DFT results

Q: What does PET-OMAD-S (machine-learned potential) give for L12 Pt3Y (-1% biaxial strain in the (001) plane)?
A: The lowest optical phonon at the zone centre (negative if imaginary) is 121.5 cm⁻¹.

Q: What does MACE-MPA-0 (machine-learned potential) give for L10 CuAu?
A: The lowest optical phonon at the zone centre (negative if imaginary) is 138.2 cm⁻¹.

Q: What does PET-OMat-S (machine-learned potential) give for hexagonal RhAg3 (space group P-6m2) (on the lattice of Ru3Rh)?
A: The lowest optical phonon at the zone centre (negative if imaginary) is 86.67 cm⁻¹.

Q: What does MACE-MPA-0 (machine-learned potential) give for Pb4Bi2O9 (space group P-3m1)?
A: The lowest optical phonon at the zone centre (negative if imaginary) is -158.6 cm⁻¹.

Q: What does SevenNet-l3i5 (machine-learned potential) give for ZrPtGe (space group F-43m) (-1% uniaxial strain along [110])?
A: The lowest optical phonon at the zone centre (negative if imaginary) is 168.8 cm⁻¹.

Task: estimate the GGA-PBEsol result for antifluorite disodium telluride (at 4.5 GPa).
Answer: lowest optical phonon at the zone centre (negative if imaginary) 184.4 cm⁻¹, mean lattice thermal conductivity at 300 K 7.420 W/(m K) and mean lattice thermal conductivity at 300 K with a single isotope of each element 7.592 W/(m K)

Task: estimate the rigid-ion Morse (force field) result for delafossite copper aluminum dioxide (space group R-3m) (+0.5% biaxial strain in the (0001) plane).
Answer: lowest optical phonon at the zone centre (negative if imaginary) -81.82 cm⁻¹

Task: estimate the GGA-PBEsol result for trigonal NbZrC2 (space group P-3m1).
Answer: lowest optical phonon at the zone centre (negative if imaginary) -26.01 cm⁻¹

Q: What does GGA-PBEsol give for AlH3 (space group R-3c)?
A: The lowest optical phonon at the zone centre (negative if imaginary) is 287.6 cm⁻¹, the mean electronic relative permittivity is 5.050, the long-wavelength refractive index (mean over directions) is 2.247 and the birefringence (extraordinary less ordinary index) is 0.044.

Q: What does GGA-PBEsol give for orthorhombic SnHfO4 (space group Cmmm) (+1.6% biaxial strain in the (001) plane)?
A: The lowest optical phonon at the zone centre (negative if imaginary) is 120.1 cm⁻¹.

Q: What does r²SCAN give for NbWCo6 (space group P-6m2)?
A: The lowest optical phonon at the zone centre (negative if imaginary) is 121.6 cm⁻¹.

Q: What does PET-OMAD-S (machine-learned potential) give for CdTe (cadmium(II) telluride) (+3% biaxial strain in the (001) plane, other dimensions held)?
A: The lowest optical phonon at the zone centre (negative if imaginary) is 128.6 cm⁻¹.

Q: What does GGA-PBEsol give for trigonal TiHf2C3 (space group P-3m1)?
A: The lowest optical phonon at the zone centre (negative if imaginary) is 125.6 cm⁻¹, the resistivity from phonons at 300 K (in the basal plane) is 15.24 μΩ cm, the resistivity from phonons at 300 K (along c) is 13.60 μΩ cm and the electrons' mean free path at 300 K is 20.36 nm.

Q: What does GGA-PBE give for hexagonal nickel monotelluride?
A: The lowest optical phonon at the zone centre (negative if imaginary) is 113.9 cm⁻¹.

Q: What does GGA-PBEsol give for alpha-Sn (space group Fd-3m) (+1.5% biaxial strain in the (001) plane)?
A: The lowest optical phonon at the zone centre (negative if imaginary) is 178.1 cm⁻¹.

Task: estimate the MACE-MPA-0 (machine-learned potential) result for orthorhombic Ti3SrBa2O9 (space group Pmm2).
Answer: lowest optical phonon at the zone centre (negative if imaginary) -124.6 cm⁻¹